First-principles data

Task: estimate the r2SCAN result for RbCdPdF6 (space group Imma).
Answer: mean Bader charge (Rb) 0.93 e, mean Bader charge (Cd) 1.53 e, mean Bader charge (Pd) 1.59 e and mean Bader charge (F) -0.68 e

Task: estimate the r2SCAN+rVV10 result for RaB₂H₆ (space group R3m, no. 160).
Answer: mean Bader charge (Ra) 1.63 e, mean Bader charge (B) 1.16 e and mean Bader charge (H) -0.66 e

Task: estimate the r2SCAN+rVV10 result for Cs2CuBr5 (space group I4mm).
Answer: mean Bader charge (Cs) 0.85 e, mean Bader charge (Cu) 0.79 e and mean Bader charge (Br) -0.50 e

Task: estimate the r2SCAN+rVV10 result for ordered HgSe₀.₂₅S₀.₇₅ (space group Pmn2₁, no. 31).
Answer: mean Bader charge (Hg) 0.56 e, mean Bader charge (Se) -0.45 e and mean Bader charge (S) -0.59 e

Task: estimate the r2SCAN+rVV10 result for K₂Pu₂ZrSe₆ (space group C2/m, no. 12).
Answer: mean Bader charge (K) 0.81 e, mean Bader charge (Pu) 1.73 e, mean Bader charge (Zr) 2.07 e and mean Bader charge (Se) -1.19 e

Task: estimate the r2SCAN result for gadolinium orthoaluminate (GdAlO₃) (space group Imma, no. 74).
Answer: mean Bader charge (Gd) 2.16 e, mean Bader charge (Al) 2.60 e and mean Bader charge (O) -1.58 e

Task: estimate the r2SCAN+U result for FeV₃O₈ (space group C2, no. 5).
Answer: mean Bader charge (Fe) 1.92 e, mean Bader charge (V) 2.24 e and mean Bader charge (O) -1.08 e

Q: What does r2SCAN give for La4YAg5 (space group P4/mmm)?
A: The mean Bader charge (La) is 1.31 e, the mean Bader charge (Y) is 1.60 e and the mean Bader charge (Ag) is -1.37 e.

Task: estimate the r2SCAN result for ScMgPd₂Al₂ (space group P-3m1, no. 164).
Answer: mean Bader charge (Sc) 1.55 e, mean Bader charge (Mg) 1.58 e, mean Bader charge (Pd) -2.61 e and mean Bader charge (Al) 1.04 e

Q: What does r2SCAN give for ordered LaPd₂As₀.₅P₁.₅ (space group P-4m2, no. 115)?
A: The mean Bader charge (La) is 1.65 e, the mean Bader charge (Pd) is -0.35 e, the mean Bader charge (As) is -0.25 e and the mean Bader charge (P) is -0.55 e.

Task: estimate the r2SCAN result for ordered Ag₇In₀.₅Al₀.₅ (space group Amm2, no. 38).
Answer: mean Bader charge (Ag) -0.08 e, mean Bader charge (In) 0.28 e and mean Bader charge (Al) 0.84 e

Q: What does r2SCAN give for BeCr₂Se₄ (space group Fd-3m, no. 227)?
A: The mean Bader charge (Be) is 1.63 e, the mean Bader charge (Cr) is 1.28 e and the mean Bader charge (Se) is -1.05 e.

Task: estimate the r2SCAN result for Y₂Pd₃AgGe₄ (space group P-4m2, no. 115).
Answer: mean Bader charge (Y) 1.78 e, mean Bader charge (Pd) -0.88 e, mean Bader charge (Ag) -0.33 e and mean Bader charge (Ge) -0.15 e

Q: What does r2SCAN give for Pt₄AlSi (space group P4/mmm, no. 123)?
A: The mean Bader charge (Pt) is -0.97 e, the mean Bader charge (Al) is 2.27 e and the mean Bader charge (Si) is 1.62 e.

Q: What does r2SCAN+rVV10 give for C₉H₁₄Cl₂OTi (space group P2₁, no. 4)?
A: The mean Bader charge (Ti) is 1.94 e, the mean Bader charge (H) is 0.06 e, the mean Bader charge (C) is -0.04 e, the mean Bader charge (O) is -1.14 e and the mean Bader charge (Cl) is -0.63 e.

Task: estimate the r2SCAN result for Ti5AlSn2 (space group I4/mcm).
Answer: mean Bader charge (Ti) 0.93 e, mean Bader charge (Al) -1.23 e and mean Bader charge (Sn) -1.70 e

Task: estimate the r2SCAN result for SrCd₃Ti₄O₁₂ (space group Im-3, no. 204).
Answer: mean Bader charge (Sr) 1.62 e, mean Bader charge (Cd) 1.35 e, mean Bader charge (Ti) 2.35 e and mean Bader charge (O) -1.26 e

Q: What does r2SCAN give for TiPtZnAl (space group F-43m, no. 216)?
A: The mean Bader charge (Ti) is 1.43 e, the mean Bader charge (Pt) is -2.66 e, the mean Bader charge (Zn) is -0.44 e and the mean Bader charge (Al) is 1.66 e.

Q: What does r2SCAN give for YRh₂Zn (space group Fm-3m, no. 225)?
A: The mean Bader charge (Y) is 1.62 e, the mean Bader charge (Rh) is -0.92 e and the mean Bader charge (Zn) is 0.21 e.

Task: estimate the r2SCAN result for Bi₂Pd₃RhO₈ (space group P-1, no. 2).
Answer: mean Bader charge (Bi) 1.93 e, mean Bader charge (Pd) 0.95 e, mean Bader charge (Rh) 1.42 e and mean Bader charge (O) -1.02 e

Q: What does r2SCAN give for Ba2Sr4Ca (space group C2/m)?
A: The mean Bader charge (Ba) is 0.22 e, the mean Bader charge (Sr) is 0.09 e and the mean Bader charge (Ca) is -0.81 e.

Task: estimate the r2SCAN result for HfCrGe (space group Pnma, no. 62).
Answer: mean Bader charge (Hf) 1.39 e, mean Bader charge (Cr) 0.31 e and mean Bader charge (Ge) -1.69 e

Q: What does r2SCAN+U give for Sr₂MgFeO₆ (space group Fm-3m, no. 225)?
A: The mean Bader charge (Sr) is 1.63 e, the mean Bader charge (Mg) is 1.76 e, the mean Bader charge (Fe) is 2.02 e and the mean Bader charge (O) is -1.17 e.

Task: estimate the r2SCAN result for Zr₂RhPd (space group Amm2, no. 38).
Answer: mean Bader charge (Zr) 1.60 e, mean Bader charge (Rh) -1.66 e and mean Bader charge (Pd) -1.55 e